At the r2SCAN level, B2K3Nb3O12 [No. 157] shows a total spin moment of 0.00 μB/formula unit.
At the PBE level, ScCrRh6C [F-43m] shows a total spin moment of 2.0 μB/formula unit.
According to r2SCAN, PbGd2O2 [I4/mmm] has a magnetic moment of 0.00 μB/formula unit.
At the vdW-DF-cx level, BiInS [No. 12] shows a total spin moment per formula unit of 0.00 μB.
According to LDA, AlGaMn2 [No. 123] (remark: doubtful: it relaxed to a cell whose proportions differ from the given one's by over 8%; other calculations of this phase find no net moment) has a net magnetic moment of 4.26 μB per formula unit.
According to r2SCAN, NbBeB [P-6m2] has a net moment of 0.00 μB/formula unit.
At the r2SCAN level, B6MnTi2 [No. 166] (remark: another spin order may be lower) shows a total spin moment of 3.06 μB per formula unit.
According to HSE06, In3MnS8Zn2 [No. 166] (remark: another spin order may be lower) has a magnetic moment of 4.00 μB/formula unit.
At the r2SCAN level, NbRuS4 [No. 12] shows a net moment per formula unit of 0.00 μB.
According to r2SCAN, Sc3PdCu [P4/nmm] has a net moment per formula unit of 0.28 μB.
At the HSE06 level, CsO8TmW2 [No. 164] (remark: 4f moments left out) shows a net moment of 0.00 μB/formula unit.
According to RPBE, VMoO5 [P4/n] (remark: in its own antiferromagnetic order) has a magnetic moment per formula unit of 0.00 μB.
According to r2SCAN, CrCs2Se3 [No. 63] has a total magnetic moment per formula unit of 2.00 μB.
According to BLYP, Heusler GaNi2Ti has a net moment per formula unit of 0.00 μB.
According to r2SCAN+rVV10, F3OOs [No. 9] has a total magnetic moment of 0.00 μB per formula unit.
According to PBEsol, Cu2NiPt [No. 8] (remark: doubtful) has a total magnetic moment of 0.21 μB per formula unit.
At the vdW-DF-C09 level, FeRhNi4 [Amm2] shows a total spin moment of 6.12 μB/formula unit.
At the r2SCAN level, HfIrPtSb2Sc [No. 160] shows a total spin moment of 0.00 μB/formula unit.
According to LDA, GdAlH6 [R-3m] (remark: other calculations of this phase find no net moment) has a total spin moment per formula unit of 7.00 μB.
According to r2SCAN, Mg2MnMoO6 [R3] has a net moment of 0.00 μB/formula unit.
According to r2SCAN, Y3MgSn2 [P-31m] has a M_tot per f.u. of 1.34 Bohr magnetons.
At the r2SCAN+rVV10 level, Hf5Ge3Te4 [P-3m1] shows a M_tot per f.u. of 0.00 Bohr magnetons.
At the mTASK level, CeFS [No. 129] shows a total magnetic moment of 1.00 μB per formula unit.
According to PBEsol, LiMg6MnO8 [No. 123] has a total magnetic moment of 3.99 μB/formula unit.